DFT results

Q: What does r2SCAN give for Hf6Zr4SnO21 (P-1)?
A: The total spin moment is 0.00 μB per formula unit.

Q: What does r2SCAN+rVV10 give for Cs3Sc3NpSe8 (R-3m)?
A: The net magnetic moment is 0.00 μB/formula unit.